According to r²SCAN+rVV10, amorphous Si₂₃.₆La₁₀.₂Al₆.₉O₃₂.₇N₂₆.₇ (remark: a learned potential made the glass) has a mass density of 4.00 g/cm^3. According to r²SCAN+U, Mg3V2O5 in C2/m has a ρ of 4.40 g/cm^3 and a ΔE vs. competing phases of 3 meV per atom. At the r²SCAN+rVV10 level, amorphous antimony-sulfur (37 at.% Sb and 63 at.% S) shows a mass density of 4.001 g/cm^3 and an average distance between bonded atoms of 2.491 Å. At the DFT-r2SCAN level, CaMgO₈Te₂ in P-3m1, no. 164 shows a ρ of 4.053 g/cm^3, a mean distance to the closest neighbouring atom of 1.886 Å, a unit-cell edge length a of 5.687 Å, a unit-cell edge length c of 6.548 Å and an average distance between Te and its 4 nearest neighbours of 1.813 Å. At the DFT-r2SCAN level, N₄Re₂Zn in P6₃/mmc, no. 194 shows a ρ of 10.44 g/cm^3. At the DFT-PBEsol level, Co₂Ni₄PdPt in P-4m2, no. 115 shows a ρ of 11.70 g/cm^3, a mean distance to the closest neighbouring atom of 2.537 Å, a unit-cell edge length a of 3.588 Å, a unit-cell edge length c of 7.214 Å and an average nearest-neighbor distance at the 12-coordinate Pt site of 2.542 Å. At the DFT-r2SCAN level, F₂O₁₀PbTa₃TeTl in P2₁2₁2₁, no. 19 shows a ρ of 7.48 g/cm^3, a ΔE vs. competing phases of 42 meV per atom and a cohesion energy of 5.86 eV per atom. At the r²SCAN+rVV10 level, InSnF3 in Cm shows a ρ of 5.01 g/cm^3, a ΔE vs. competing phases of 97 meV per atom and a cohesion energy of 3.93 eV per atom. According to DFT-r2SCAN, BaPTl in Pnma, no. 62 has a ρ of 6.54 g/cm^3, a ΔE vs. competing phases of 27 meV per atom and a cohesion energy of 3.30 eV per atom. According to r²SCAN+rVV10, amorphous Ta42Hf39Al19 oxide (remark: a learned potential made the glass) has a mass density of 7.74 g/cm^3. At the r²SCAN+rVV10 level, amorphous Hf73Y27 oxide (remark: a learned potential made the glass) shows a mass density of 8.24 g/cm^3. At the r²SCAN+U level, Cu₃HfO₁₁Ta₃ in C2/c, no. 15 shows a ρ of 8.43 g/cm^3 and a ΔE vs. competing phases of 43 meV per atom. According to DFT-r2SCAN, BaCaLa in P4/nmm has a ρ of 3.60 g/cm^3. According to r²SCAN+rVV10, Bi₂Se₃Sn₂Te₃ in Pm, no. 6 ((1+1) SL) has a ρ of 6.959 g/cm^3, a mean distance to the closest neighbouring atom of 2.878 Å, a unit-cell edge length a of 7.272 Å, a cell length b of 4.184 Å, a unit-cell edge length c of 10.30 Å and a β (conventional cell) of 104.0 °. According to DFT-r2SCAN, Cu₃InZn₃ in P4/nmm, no. 129 has a ρ of 8.32 g/cm^3, a ΔE vs. competing phases of 31 meV per atom, a cohesion energy of 2.72 eV per atom and an electronic DOS g(E_F) of 0.26 per eV per atom. According to DFT-r2SCAN, Ru₄Si₆Y in I-42m, no. 121 has a ρ of 6.215 g/cm^3, a mean distance to the closest neighbouring atom of 2.395 Å, a unit-cell edge length a of 6.325 Å, a unit-cell edge length c of 8.838 Å and an average nearest-neighbor distance at the 4-coordinate Si site of 2.439 Å. At the DFT-r2SCAN level, O₃Te in R-3c, no. 167 (-3% (0001) biaxial strain) shows a ρ of 6.622 g/cm^3. In the lab, unstrained O3Te (R-3c) shows a density of 5.1 g/cm³. According to DFT-r2SCAN, B₄Cr₂Ti in Immm, no. 71 has a ρ of 5.43 g/cm^3. At the DFT-r2SCAN level, GeLa₂Pd₄Sb₃ in P-4m2, no. 115 shows a ρ of 8.59 g/cm^3. At the DFT (LDA) level, CuAl5 in P4/mmm shows a ρ of 3.72 g/cm^3, a ΔE vs. competing phases of 46 meV per atom and an electronic DOS g(E_F) of 0.37 per eV per atom. According to DFT-r2SCAN, ScHfCo4 in F-43m has a ρ of 9.36 g/cm^3. According to DFT-PBEsol, Al₂CoFeMn₂Ni₂ in P-4m2, no. 115 has a ρ of 7.199 g/cm^3, a mean distance to the closest neighbouring atom of 2.452 Å, a unit-cell edge length a of 4.017 Å, a unit-cell edge length c of 5.662 Å and an average nearest-neighbor distance at the 8-coordinate Ni site of 2.457 Å. At the DFT-r2SCAN level, Os₂RuSnTa₂TiW₃ in P4/nmm, no. 129 shows a ρ of 16.28 g/cm^3, a ΔE vs. competing phases of 35 meV per atom, a cohesion energy of 7.35 eV per atom and an electronic DOS g(E_F) of 0.35 per eV per atom. At the DFT-r2SCAN level, tetragonal Ge₂O₇Y₂ shows a ρ of 5.02 g/cm^3, a ΔE vs. competing phases of 8 meV per atom and a cohesion energy of 6.11 eV per atom.